compound	symmetry	theory	result
AuBa$_2$Ge$_4$Pd$_3$	No. 115	r2SCAN	average net Bader charge per Ba atom 1.28 e; average net Bader charge per Pd atom -0.62 e; average net Bader charge per Au atom -0.71 e; average net Bader charge per Ge atom 0.00 e
C$_{19}$Er$_{10}$Ru$_{10}$	No. 8	r2SCAN	average net Bader charge per Er atom 1.77 e; average net Bader charge per Ru atom -0.03 e; average net Bader charge per C atom -0.91 e
CaIn$_4$Mg$_6$	No. 187	r2SCAN	average net Bader charge per Ca atom 1.40 e; average net Bader charge per Mg atom 1.38 e; average net Bader charge per In atom -2.42 e
Ga$_2$InSr	No. 62	r2SCAN	average net Bader charge per Sr atom 1.38 e; average net Bader charge per In atom -0.16 e; average net Bader charge per Ga atom -0.61 e
Cu2PS4	I-42m	r2SCAN	average net Bader charge per Cu atom 0.64 e; average net Bader charge per P atom 1.46 e; average net Bader charge per S atom -0.68 e
B$_2$Co$_5$Mg$_2$Nb	No. 127	r2SCAN	average net Bader charge per Mg atom 1.62 e; average net Bader charge per Nb atom 0.88 e; average net Bader charge per Co atom -0.61 e; average net Bader charge per B atom -0.54 e
HfTiNb	C2/m	r2SCAN	average net Bader charge per Hf atom 0.56 e; average net Bader charge per Ti atom 0.64 e; average net Bader charge per Nb atom -1.19 e
CCa$_2$Co$_2$Si$_2$	No. 12	r2SCAN	average net Bader charge per Ca atom 1.37 e; average net Bader charge per Co atom -0.35 e; average net Bader charge per Si atom -0.45 e; average net Bader charge per C atom -1.14 e
Ag$_7$In$_2$Mg$_2$	No. 44	r2SCAN	average net Bader charge per Mg atom 1.57 e; average net Bader charge per Ag atom -0.46 e; average net Bader charge per In atom 0.05 e
HfSi$_4$Ti	No. 38	r2SCAN	average net Bader charge per Hf atom 1.44 e; average net Bader charge per Ti atom 1.26 e; average net Bader charge per Si atom -0.68 e
MnMoP	No. 11	r2SCAN	average net Bader charge per Mo atom 0.72 e; average net Bader charge per Mn atom 0.47 e; average net Bader charge per P atom -1.19 e
PdPt$_4$Si$_3$Y$_2$	No. 115	r2SCAN	average net Bader charge per Y atom 1.87 e; average net Bader charge per Pd atom -0.35 e; average net Bader charge per Pt atom -1.54 e; average net Bader charge per Si atom 0.92 e
Ca5Ge3O	I4/mcm	r2SCAN	average net Bader charge per Ca atom 1.38 e; average net Bader charge per Ge atom -1.80 e; average net Bader charge per O atom -1.51 e
BaMg6Sn4	P-6m2	r2SCAN	average net Bader charge per Ba atom 1.20 e; average net Bader charge per Mg atom 1.44 e; average net Bader charge per Sn atom -2.47 e
Br$_{12}$GeMg$_5$	No. 12	r2SCAN+rVV10	average net Bader charge per Mg atom 1.71 e; average net Bader charge per Ge atom 1.00 e; average net Bader charge per Br atom -0.80 e
CrMn$_2$Si	No. 225	r2SCAN	average net Bader charge per Mn atom 0.27 e; average net Bader charge per Cr atom 0.39 e; average net Bader charge per Si atom -0.93 e
Pd$_4$TiZr	No. 63	r2SCAN	average net Bader charge per Zr atom 1.68 e; average net Bader charge per Ti atom 1.47 e; average net Bader charge per Pd atom -0.79 e
Fe$_3$MnSi$_4$	No. 146	r2SCAN	average net Bader charge per Mn atom 0.23 e; average net Bader charge per Fe atom -0.25 e; average net Bader charge per Si atom 0.13 e
Ag$_8$GeS$_6$	No. 31	r2SCAN	average net Bader charge per Ag atom 0.39 e; average net Bader charge per Ge atom 1.43 e; average net Bader charge per S atom -0.75 e
AgO$_{24}$P$_6$Sn$_4$	No. 2	r2SCAN	average net Bader charge per Ag atom 1.10 e; average net Bader charge per Sn atom 2.78 e; average net Bader charge per P atom 3.91 e; average net Bader charge per O atom -1.49 e
Al$_6$Au$_5$Y$_3$	No. 59	r2SCAN	average net Bader charge per Y atom 1.72 e; average net Bader charge per Au atom -2.81 e; average net Bader charge per Al atom 1.48 e
SrAu2In	P63/mmc	r2SCAN	average net Bader charge per Sr atom 1.44 e; average net Bader charge per Au atom -0.94 e; average net Bader charge per In atom 0.43 e
CsSbTl	No. 2	r2SCAN+rVV10	average net Bader charge per Cs atom 0.71 e; average net Bader charge per Tl atom 0.01 e; average net Bader charge per Sb atom -0.71 e
Sc3Zr3MnAs2	P-62m	r2SCAN	average net Bader charge per Sc atom 1.40 e; average net Bader charge per Zr atom 0.72 e; average net Bader charge per Mn atom -2.37 e; average net Bader charge per As atom -2.00 e